Calculated properties

DFT (LDA) gives InBN2 (P-4m2) a volume of the unit cell (Z = 1) of 38.47 Å³ and a volume per atom of 9.616 Å³. PET-OMAD-S (machine-learned potential) predicts that Rb2HgGeSe4 (I-42m) has a volume of the unit cell (16 atoms) of 461.3 Å³ and a volume per atom of 28.83 Å³. DFT-HSE06 predicts that AlB2Sb3 (P3m1) has a volume of the unit cell (Z = 1) of 128.4 Å³. r2SCAN+U+rVV10 gives MnZnCl4 (R-3m) a volume of the unit cell (hexagonal axes, Z = 3) of 392.8 Å³. RPBE gives CdI2-type iron(II) iodide a volume of the unit cell of 127.9 Å³ and a number of formula units Z of 1. r2SCAN+D3(BJ)-ATM predicts that Mo4Ti3HfN4 (I4mm) has a volume of the unit cell of 290.3 Å³, a number of formula units Z of 2 and a volume per atom of 12.09 Å³. DFT-r2SCAN predicts that Pd6Zn3In (P21/m) has a volume of the unit cell of 296.2 Å³ and a number of atoms in the cell of 20. DFT-PBEsol predicts that calcium chloride (CaCl2) (Fm-3m) has a volume of the unit cell of 290.7 Å³ and a number of formula units Z of 4. PET-OMat-S (machine-learned potential) predicts that IrTiSi2 (Pmc2_1) has a volume of the unit cell of 114.9 Å³ and a number of atoms in the cell of 8. DFT-HSE06 predicts that ordered Mg0.5Cd0.5Sn0.5Ge0.5P2 (I-4) has a volume of the unit cell of 379.2 Å³, a number of atoms in the cell of 16 and a volume per atom of 23.70 Å³. EAM (force field) predicts that face-centered cubic silver has a volume of the unit cell of 68.42 Å³ and a number of atoms in the cell of 4. HSEsol predicts that SnLuCsS4 (P-1) has a volume of the unit cell (14 atoms) of 411.9 Å³ and a volume per atom of 29.42 Å³. DFT-PBEsol gives SnAgY (P6_3mc) a volume of the unit cell of 137.6 Å³ and a number of formula units Z of 2. DFT-r2SCAN gives Co2Cu5Ni5 (C2/m) a volume of the unit cell (24 atoms) of 262.9 Å³. DFT-r2SCAN predicts that TaTiHfB6 (P6_3/mmc) has a volume of the unit cell (Z = 2) of 165.1 Å³. r2SCAN+rVV10 gives Ta11W5 (Pm) a volume of the unit cell (Z = 1) of 273.8 Å³ and a volume per atom of 17.11 Å³. DFT-HSE06 predicts that VCo3Zn2 (P4/mmm) has a volume of the unit cell (6 atoms) of 68.68 Å³ and a volume per atom of 11.45 Å³. DFT-r2SCAN gives Ge3C (Imm2) a volume of the unit cell (Z = 4) of 272.4 Å³. PET-OMAD-S (machine-learned potential) gives Sn2Pb3SeTe4 (I4/mmm) a volume of the unit cell (Z = 2) of 629.7 Å³. DFT-PBE gives NbPb2BiO6 (Pmm2) a volume of the unit cell of 177.2 Å³ and a number of atoms in the cell of 10. DFT-HSE06 predicts that aluminum monoxide (AlO) (Imm2) has a volume of the unit cell of 116.5 Å³, a number of atoms in the cell of 8 and a volume per atom of 14.57 Å³. r2SCAN+U predicts that FeCoF6 (P-1) has a volume of the unit cell (Z = 3) of 345.8 Å³. r2SCAN+rVV10 gives C16H16O7 (Fdd2) a volume of the unit cell of 2683 Å³ and a number of formula units Z of 8. DFT-PBEsol gives Ru6TiTa (P4/mmm) a volume of the unit cell of 112.4 Å³, a number of formula units Z of 1 and a volume per atom of 14.05 Å³. DFT-r2SCAN predicts that GaGe3N5 (P1) has a volume of the unit cell of 109.9 Å³, a number of formula units Z of 1 and a volume per atom of 12.21 Å³. DFT-r2SCAN predicts that Y5OSe4 (I4/m) has a volume of the unit cell (20 atoms) of 439.2 Å³. DFT-PBEsol predicts that Sn4CuPd (P4/mmm) has a volume of the unit cell of 132.1 Å³ and a number of atoms in the cell of 6. AM05 gives BiY3O (Pm-3m) a volume of the unit cell (Z = 1) of 107.4 Å³. DFT-r2SCAN predicts that NbAlMg2O6 (R3) has a volume of the unit cell (hexagonal axes, 30 atoms) of 304.2 Å³. DFT-PBEsol predicts that BiBaO2Br (I4mm) has a volume of the unit cell (Z = 2) of 220.1 Å³. DFT-r2SCAN predicts that TiMnRu2 (P4/mmm) has a volume of the unit cell of 55.96 Å³, a number of formula units Z of 1 and a volume per atom of 13.99 Å³. rVV10 predicts that NbZrSe4 (P2/m) has a volume of the unit cell (Z = 1) of 145.0 Å³ and a volume per atom of 24.16 Å³.